First-principles data

Task: estimate the r²SCAN result for C2 O1 Pa2 in P3̄m1.
Answer: volumetric mass density 11.29 g cm⁻³ and atomisation energy per atom 7.50 eV per atom

Q: What does r²SCAN+U give for Cr1 Fe1 O6 Y2 in P2₁/c?
A: The volumetric mass density is 5.70 g cm⁻³ and the energy relative to competing phases is 3 meV/atom.

Q: What does GGA-PBEsol give for Hf2 N3 V1 in P3̄m1 (remark: doubtful)?
A: The volumetric mass density is 11.90 g cm⁻³, the ⟨d_NN⟩ is 2.168 angstrom, the unit-cell parameter a is 3.121 angstrom, the lattice constant c is 7.440 angstrom and the mean V-site bond distance (CN = 6) is 2.128 angstrom.

Task: estimate the rev-vdW-DF2 result for KAuO2 in Pmmm.
Answer: volumetric mass density 6.98 g cm⁻³ and energy relative to competing phases -99 meV/atom
Experiment gives it a density of 7.06 g/cm³ (X-ray powder diffraction).

Q: What does r²SCAN give for ilmenite-type ZnMnO₃?
A: The volumetric mass density is 5.75 g cm⁻³ and the atomisation energy per atom is 4.53 eV per atom.

Q: What does GGA-PBE give for N4 O1 Ti4 in I4/m (no spin)?
A: The volumetric mass density is 4.78 g cm⁻³, the atomisation energy per atom is 6.87 eV per atom and the DOS(E_F) is 0.26 per eV per atom.

Task: estimate the r²SCAN+rVV10 result for O5 S1 Te1 in Cc.
Answer: volumetric mass density 4.17 g cm⁻³, energy relative to competing phases 41 meV/atom and atomisation energy per atom 4.05 eV per atom

Task: estimate the r²SCAN result for As2 Cu4 Na1 in P3̄m1.
Answer: volumetric mass density 5.99 g cm⁻³, atomisation energy per atom 3.36 eV per atom and DOS(E_F) 0.282 per eV per atom

Task: estimate the GGA-PBE result for Ba1 Na1 Nb1 O4 in P3̄m1.
Answer: volumetric mass density 4.26 g cm⁻³, energy relative to competing phases 101 meV/atom and atomisation energy per atom 5.76 eV per atom

Q: What does r²SCAN+rVV10 give for Se2 W1 in P6̄m2?
A: The volumetric mass density is 8.39 g cm⁻³, the energy relative to competing phases is 27 meV/atom and the atomisation energy per atom is 5.19 eV per atom.
As measured, Se2 W1 (P63/mmc) has a cohesive energy of 5.13 eV per atom (heats of formation). As measured, Se2 W1 (hexagonal, P63/mmc) has a density of 9 g/cm³.

Task: estimate the r²SCAN result for Al1 H4 K1 in Cmcm.
Answer: volumetric mass density 1.40 g cm⁻³, energy relative to competing phases 41 meV/atom and atomisation energy per atom 2.53 eV per atom
As measured, Al1 H4 K1 (phase not stated) has a density of 1.28 g/cm³ (experimental density, tetragonal).

Q: What does GGA-PBE give for Ba1 Hg1 O2 in R3̄m?
A: The volumetric mass density is 6.27 g cm⁻³, the energy relative to competing phases is -221 meV/atom and the atomisation energy per atom is 3.73 eV per atom.

Task: estimate the r²SCAN+rVV10 result for Hf2 Pd1 Re1 in Fm3̄m.
Answer: volumetric mass density 15.45 g cm⁻³, energy relative to competing phases 58 meV/atom, atomisation energy per atom 7.01 eV per atom and DOS(E_F) 0.73 per eV per atom

Task: estimate the rev-vdW-DF2 result for Br2 F1 Nb1 O1 in Imm2.
Answer: volumetric mass density 3.91 g cm⁻³

Task: estimate the r²SCAN result for Hg1 K2 S4 Sn1 in I4̄2m.
Answer: volumetric mass density 4.21 g cm⁻³, energy relative to competing phases 0 meV/atom and atomisation energy per atom 3.04 eV per atom

Q: What does GGA-PBEsol give for Li in Fm3̄m (+1.2% biaxial strain in the (110) plane)?
A: The volumetric mass density is 0.564 g cm⁻³, the ⟨d_NN⟩ is 3.016 angstrom, the shortest Li–neighbor distance in the first coordination shell is 3.016 angstrom, the maximum first-shell Li–neighbour separation r_max is 3.095 angstrom and the ε_zz (z normal to the (110) plane) is -1.385 %.
Measurements on unstrained Li (ccp, Fm-3m) find a density of 0.5445 g/cm³ (78 K).

Task: estimate the r²SCAN result for Rb2Ge2O5 in R32.
Answer: volumetric mass density 3.75 g cm⁻³, energy relative to competing phases 10 meV/atom and atomisation energy per atom 4.50 eV per atom

Q: What does GGA-PBEsol give for Au2 Ca1 in P6/mmm?
A: The volumetric mass density is 11.05 g cm⁻³ and the DOS(E_F) is 0.32 per eV per atom.

Q: What does r²SCAN+U give for Fe4 La3 O12 in Pmm2?
A: The volumetric mass density is 6.06 g cm⁻³, the energy relative to competing phases is 76 meV/atom and the DOS(E_F) is 0.12 per eV per atom.

Task: estimate the r²SCAN result for Al3 Ni2 Y1 in Cmcm.
Answer: volumetric mass density 4.99 g cm⁻³, energy relative to competing phases 45 meV/atom, atomisation energy per atom 4.67 eV per atom and DOS(E_F) 0.42 per eV per atom

Task: estimate the r²SCAN result for IrSb in P63/mmc.
Answer: volumetric mass density 13.34 g cm⁻³, energy relative to competing phases 95 meV/atom, atomisation energy per atom 5.07 eV per atom and DOS(E_F) 0.45 per eV per atom

Task: estimate the r²SCAN result for Fe7 Li1 N2 in I4/mmm.
Answer: volumetric mass density 6.56 g cm⁻³, atomisation energy per atom 4.48 eV per atom and DOS(E_F) 0.366 per eV per atom

Q: What does r²SCAN give for Na2CoFe2O5 in Pc?
A: The volumetric mass density is 3.71 g cm⁻³ and the atomisation energy per atom is 4.65 eV per atom.

Q: What does r²SCAN+rVV10 give for C4 O5 Zr1 in P4/m?
A: The volumetric mass density is 2.49 g cm⁻³, the energy relative to competing phases is 375 meV/atom and the atomisation energy per atom is 6.49 eV per atom.

Task: estimate the r²SCAN+rVV10 result for I3 Sn1 in R3.
Answer: volumetric mass density 5.12 g cm⁻³ and atomisation energy per atom 2.37 eV per atom

Task: estimate the r²SCAN+rVV10 result for Cl1 F4 Rb1 in I4/mcm.
Answer: volumetric mass density 3.02 g cm⁻³, energy relative to competing phases 13 meV/atom and atomisation energy per atom 2.54 eV per atom

Q: What does r²SCAN give for Ca2OsH6 in Fm-3m?
A: The volumetric mass density is 4.89 g cm⁻³, the energy relative to competing phases is -257 meV/atom and the atomisation energy per atom is 3.63 eV per atom.

Q: What does r²SCAN+rVV10 give for In1 Na1 Se2 in R3̄m?
A: The volumetric mass density is 5.19 g cm⁻³, the energy relative to competing phases is -63 meV/atom and the atomisation energy per atom is 3.31 eV per atom.

Q: What does GGA-PBEsol give for Bi2O2S in P-3m1?
A: The volumetric mass density is 8.798 g cm⁻³, the ⟨d_NN⟩ is 2.458 angstrom, the unit-cell parameter a is 3.942 angstrom, the lattice constant c is 6.762 angstrom and the mean Bi-site bond distance (CN = 4) is 2.366 angstrom.

Task: estimate the r²SCAN result for As2 Cr2 Eu1 in I4/mmm.
Answer: volumetric mass density 6.75 g cm⁻³, energy relative to competing phases -2 meV/atom, atomisation energy per atom 3.70 eV per atom and DOS(E_F) 0.69 per eV per atom

Task: estimate the r²SCAN+U result for Co1 Mn1 O6 Sr1 Th1 in P1̄.
Answer: volumetric mass density 7.46 g cm⁻³ and energy relative to competing phases 28 meV/atom

Task: estimate the r²SCAN+rVV10 result for Pb1 Rb1 in I4₁/acd (no spin).
Answer: volumetric mass density 5.71 g cm⁻³ and atomisation energy per atom 2.32 eV per atom